Calculated properties

[PBEsol] BiSn2Sr2 [Cmmm]: conventional cell volume = 324.8 Å³, number of atoms in the cell = 10
[CHGNet 0.3.0 (machine-learned potential)] MnAgK2F6 [Fm-3m]: unit cell volume (Z = 4) = 659.4 Å³
[r2SCAN] Hf4GeSe5 [C2/m]: unit cell volume (20 atoms) = 464.4 Å³
[r2SCAN] GaCu2Ho2Si [P3m1]: volume of the unit cell (6 atoms) = 110.8 Å³, volume per atom = 18.46 Å³
[r2SCAN] RhMn2Ti [Fm-3m]: cell volume (16 atoms) = 229.1 Å³
[r2SCAN+rVV10] AlZnSbTe [R3m]: volume of the unit cell (hexagonal axes) = 344.2 Å³, number of atoms in the cell = 12
[PBEsol] Ga6Zn8Cu3Y2 [R-3m]: unit-cell volume (hexagonal axes) = 867.0 Å³, number of formula units Z = 3, volume per atom = 15.21 Å³
[LDA] MnTiLa2O6 [Fm-3m]: unit cell volume (40 atoms) = 439.6 Å³, volume per atom = 10.99 Å³
[LDA] lithium tellurite [Cc]: unit cell volume = 281.5 Å³, number of formula units Z = 4
[r2SCAN] Pb5Mg [C2/m]: unit cell volume (Z = 2) = 357.2 Å³
[SG4] Ba2Y2TeSe3H2 [Fmmm]: unit-cell volume (40 atoms) = 1066 Å³
[r2SCAN] Mn8V7Si [R-3m]: cell volume (hexagonal axes) = 630.7 Å³, number of formula units Z = 3, volume per atom = 13.14 Å³